{"compound": "diamond (C)", "system": "substitutional P adjacent to substitutional Sn (P_C–Sn_C)", "method": "r²SCAN", "remark": "P_C–Sn_C(-1) may not be converged", "metastable acceptor ionization energy (1−/0) [eV]": 3.63}